Simulation summary

DFT-r2SCAN run on titanium molybdenum selenide TiMo₆Se₈ [P1̄] finished: magnetic moment = 0.00 μB/formula unit